DFT results

Q: What does PET-MAD-S 1.6 (machine-learned potential) give for Zr$_6$VTe$_2$ (#189)?
A: The unit-cell volume is 195.6 Å³ and the number of formula units Z is 1.

Task: estimate the DFT (PBEsol) result for Ta$_2$NbMo$_3$ (#123).
Answer: unit-cell volume 97.90 Å³ and number of formula units Z 1

Task: estimate the DFT (r2SCAN) result for Co2Pt5Ge3Si5 (R3m).
Answer: unit-cell volume (hexagonal axes) 722.6 Å³, number of formula units Z 3 and volume per atom 16.06 Å³

Q: What does DFT (PBE) give for RbAu$_4$In$_2$ (#140)?
A: The unit-cell volume (Z = 4) is 694.2 Å³.